DFT results

When Mn7ZnN2 in P4/mmm is calculated with r2SCAN meta-GGA, the bulk modulus B is 135 GPa. We ran r2SCAN meta-GGA on Al2Ge2O7 in P-1 and found that its bulk modulus B is 236 GPa. We ran r2SCAN+rVV10 on C12H12CoN4O4 in C2/c and found that its bulk modulus B is 17 GPa. We ran r2SCAN meta-GGA on La3ZrPd12 in P4/mmm and found that its bulk modulus B is 130 GPa. When ScPd5As in P4/mmm is calculated with r2SCAN meta-GGA, the bulk modulus B is 160 GPa. We ran r2SCAN+rVV10 on Y4GeSb2Se in P2/m and found that its bulk modulus B is 70 GPa. When Be3WN4 in P-43m is calculated with r2SCAN meta-GGA, the bulk modulus B is 198 GPa. We ran r2SCAN meta-GGA on Tb5Ga3 in I4/mcm and found that its bulk modulus B is 60 GPa. We ran r2SCAN+U on Y5W2O12 in C2/m and found that its bulk modulus B is 173 GPa. When Cr4O7 in P-1 is calculated with r2SCAN+U, the bulk modulus B is 216 GPa. We ran DFT (PBEsol) on AuAlSeS in Cm and found that its bulk modulus B is 76 GPa. When Cu2CdGeSe3S in Cm is calculated with r2SCAN+rVV10, the bulk modulus B is 70 GPa.